Simulation summary

r2SCAN meta-GGA predicts that B4 Co6 Hf1 La1 (Pmmm, #47) has an electric field gradient (EFG) Vzz at lanthanum nuclei of 47.0 ×10²¹ V/m², a η of the EFG at La of 0.04, a magnitude of CQ(La) of 234 MHz, a position of the highest-frequency peak in the lanthanum NQR spectrum of 50.2 MHz, an electric field gradient (EFG) Vzz at hafnium nuclei of -4.00 ×10²¹ V/m² and a η of the EFG at Hf of 0.28.
r2SCAN+U predicts that Cr1 F6 Fe1 (R-3, #148) has an electric field gradient (EFG) Vzz at iron nuclei of -0.64 ×10²¹ V/m², a η of the EFG at Fe of 0.00, an electric field gradient (EFG) Vzz at chromium nuclei of -0.179 ×10²¹ V/m², a η of the EFG at Cr of 0.00, a magnitude of CQ(Cr) of 0.651 MHz and a position of the highest-frequency peak in the chromium NQR spectrum of 0.325 MHz.
r2SCAN+rVV10 predicts that Cs1 Hg1 Pu1 Se3 (Cmcm, #63) has an electric field gradient (EFG) Vzz at cesium nuclei of 4.51 ×10²¹ V/m², a η of the EFG at Cs of 0.01, a magnitude of CQ(Cs) of 0.374 MHz and a position of the highest-frequency peak in the cesium NQR spectrum of 0.080 MHz.
r2SCAN meta-GGA predicts that In1 Ir2 Ti2 (P4/mbm, #127) has an electric field gradient (EFG) Vzz at titanium nuclei of 5.47 ×10²¹ V/m², a η of the EFG at Ti of 0.56, a magnitude of CQ(Ti) of 32.7 MHz, a position of the highest-frequency peak in the titanium NQR spectrum of 6.78 MHz, an electric field gradient (EFG) Vzz at indium nuclei of 7.80 ×10²¹ V/m² and a η of the EFG at In of 0.00.
r2SCAN meta-GGA gives Ce1 O6 Tl2 U1 (Fm-3m, #225) an electric field gradient (EFG) Vzz at thallium nuclei of 0.00 ×10²¹ V/m², an electric field gradient (EFG) Vzz at cerium nuclei of 0.00 ×10²¹ V/m², an electric field gradient (EFG) Vzz at uranium nuclei of 0.00 ×10²¹ V/m², an electric field gradient (EFG) Vzz at oxygen nuclei of 1.31 ×10²¹ V/m², a η of the EFG at O of 0.00 and a magnitude of CQ(O) of 0.812 MHz.
r2SCAN+U+rVV10 predicts that Cl6 Co1 K1 Ni1 (P312, #149) has an electric field gradient (EFG) Vzz at chlorine nuclei of 14.2 ×10²¹ V/m², a η of the EFG at Cl of 0.95, a magnitude of CQ(Cl) of 28.1 MHz and a position of the highest-frequency peak in the chlorine NQR spectrum of 16.1 MHz.
r2SCAN meta-GGA gives C2 La9 Sn3 (P-3m1, #164) an electric field gradient (EFG) Vzz at carbon nuclei of 0.10 ×10²¹ V/m² and a η of the EFG at C of 0.00.
r2SCAN meta-GGA gives barium trimolybdate (P2_1/c, #14) an electric field gradient (EFG) Vzz at barium nuclei of -10.2 ×10²¹ V/m², a η of the EFG at Ba of 0.30, a magnitude of CQ(Ba) of 58.2 MHz and a position of the highest-frequency peak in the barium NQR spectrum of 29.5 MHz.
r2SCAN meta-GGA gives Co3 Sn2 Y1 (P6/mmm, #191) an electric field gradient (EFG) Vzz at tin nuclei of -14.2 ×10²¹ V/m² and a η of the EFG at Sn of 0.00.
r2SCAN meta-GGA gives La1 Ni1 P1 (I4_1md, #109) an electric field gradient (EFG) Vzz at lanthanum nuclei of -5.82 ×10²¹ V/m², a η of the EFG at La of 0.21, a magnitude of CQ(La) of 29.0 MHz, a position of the highest-frequency peak in the lanthanum NQR spectrum of 6.18 MHz, an electric field gradient (EFG) Vzz at nickel nuclei of 9.81 ×10²¹ V/m² and a η of the EFG at Ni of 0.03.
r2SCAN meta-GGA gives Ag1 Pd5 Sc3 (P6_3/mcm, #193) an electric field gradient (EFG) Vzz at scandium nuclei of 1.85 ×10²¹ V/m², a η of the EFG at Sc of 0.50, a magnitude of CQ(Sc) of 9.84 MHz, a position of the highest-frequency peak in the scandium NQR spectrum of 2.05 MHz, an electric field gradient (EFG) Vzz at silver nuclei of -1.94 ×10²¹ V/m² and a η of the EFG at Ag of 0.00.
r2SCAN meta-GGA predicts that Au4 K1 Sn2 (I-4c2, #120) has an electric field gradient (EFG) Vzz at potassium nuclei of 3.52 ×10²¹ V/m², a η of the EFG at K of 0.37, a magnitude of CQ(K) of 5.13 MHz, a position of the highest-frequency peak in the potassium NQR spectrum of 2.62 MHz, an electric field gradient (EFG) Vzz at tin nuclei of -17.7 ×10²¹ V/m² and a η of the EFG at Sn of 0.18.
r2SCAN meta-GGA gives Ca2Pd2ZnGa (Ibam) an electric field gradient (EFG) Vzz at calcium nuclei of 0.81 ×10²¹ V/m², a η of the EFG at Ca of 0.05, a magnitude of CQ(Ca) of 0.797 MHz, a position of the highest-frequency peak in the calcium NQR spectrum of 0.171 MHz, an electric field gradient (EFG) Vzz at palladium nuclei of 1.25 ×10²¹ V/m² and a η of the EFG at Pd of 0.41.
r2SCAN meta-GGA gives Cu1 In4 S8 Sb1 (R3m, #160) an electric field gradient (EFG) Vzz at copper nuclei of -0.67 ×10²¹ V/m², a η of the EFG at Cu of 0.00, a magnitude of CQ(Cu) of 3.58 MHz, a position of the highest-frequency peak in the copper NQR spectrum of 1.79 MHz, an electric field gradient (EFG) Vzz at antimony nuclei of -3.15 ×10²¹ V/m² and a η of the EFG at Sb of 0.00.
r2SCAN+rVV10 gives Am1 K1 Se4 Si1 (P2_1, #4) an electric field gradient (EFG) Vzz at potassium nuclei of 0.91 ×10²¹ V/m², a η of the EFG at K of 0.41, a magnitude of CQ(K) of 1.33 MHz, a position of the highest-frequency peak in the potassium NQR spectrum of 0.683 MHz, an electric field gradient (EFG) Vzz at silicon nuclei of -0.70 ×10²¹ V/m² and a η of the EFG at Si of 0.65.
r2SCAN meta-GGA gives CePdIn4 (Cmcm) an electric field gradient (EFG) Vzz at palladium nuclei of 1.45 ×10²¹ V/m², a η of the EFG at Pd of 0.24, a magnitude of CQ(Pd) of 23.2 MHz and a position of the highest-frequency peak in the palladium NQR spectrum of 6.88 MHz.
r2SCAN meta-GGA gives YIr3B4 (P63/m) an electric field gradient (EFG) Vzz at yttrium nuclei of 0.42 ×10²¹ V/m² and a η of the EFG at Y of 0.00.
r2SCAN+U predicts that F5 Ni1 Ru1 (C2/c, #15) has an electric field gradient (EFG) Vzz at nickel nuclei of -4.33 ×10²¹ V/m², a η of the EFG at Ni of 0.31, a magnitude of CQ(Ni) of 17.0 MHz, a position of the highest-frequency peak in the nickel NQR spectrum of 8.61 MHz, an electric field gradient (EFG) Vzz at ruthenium nuclei of -12.6 ×10²¹ V/m² and a η of the EFG at Ru of 0.38.
r2SCAN+U gives Cu3 Mn1 O14 V4 (P1, #1) an electric field gradient (EFG) Vzz at manganese nuclei of 4.23 ×10²¹ V/m², a η of the EFG at Mn of 0.29, a magnitude of CQ(Mn) of 33.8 MHz and a position of the highest-frequency peak in the manganese NQR spectrum of 9.97 MHz.
r2SCAN+rVV10 predicts that C2H6Br3InSe (Pnma, #62) has an electric field gradient (EFG) Vzz at indium nuclei of 2.71 ×10²¹ V/m², a η of the EFG at In of 0.19, a magnitude of CQ(In) of 50.7 MHz, a position of the highest-frequency peak in the indium NQR spectrum of 8.42 MHz, an electric field gradient (EFG) Vzz at carbon nuclei of 3.54 ×10²¹ V/m² and a η of the EFG at C of 0.04.
r2SCAN+rVV10 gives Ag1 Ba1 Gd1 Se1 Te2 (Cmcm, #63) an electric field gradient (EFG) Vzz at gadolinium nuclei of -2.90 ×10²¹ V/m², a η of the EFG at Gd of 0.94, a magnitude of CQ(Gd) of 89.1 MHz, a position of the highest-frequency peak in the gadolinium NQR spectrum of 50.7 MHz, an electric field gradient (EFG) Vzz at tellurium nuclei of 12.9 ×10²¹ V/m² and a η of the EFG at Te of 0.11.
r2SCAN meta-GGA gives lithium boron nitride (P4_2/mnm, #136) an electric field gradient (EFG) Vzz at boron nuclei of -3.58 ×10²¹ V/m², a η of the EFG at B of 0.04, a magnitude of CQ(B) of 3.52 MHz, a position of the highest-frequency peak in the boron NQR spectrum of 1.76 MHz, an electric field gradient (EFG) Vzz at nitrogen nuclei of 0.86 ×10²¹ V/m² and a η of the EFG at N of 0.53.
r2SCAN meta-GGA predicts that Cd1 Cs1 Li1 O7 P2 (Pmc2_1, #26) has an electric field gradient (EFG) Vzz at lithium nuclei of 0.07 ×10²¹ V/m², a η of the EFG at Li of 0.91, a magnitude of CQ(Li) of 0.067 MHz, a position of the highest-frequency peak in the lithium NQR spectrum of 0.038 MHz, an electric field gradient (EFG) Vzz at cadmium nuclei of 4.40 ×10²¹ V/m² and a η of the EFG at Cd of 0.66.
r2SCAN meta-GGA gives Cr1 In3 Ti4 (P4/mmm, #123) an electric field gradient (EFG) Vzz at chromium nuclei of 6.11 ×10²¹ V/m², a η of the EFG at Cr of 0.00, a magnitude of CQ(Cr) of 22.2 MHz and a position of the highest-frequency peak in the chromium NQR spectrum of 11.1 MHz.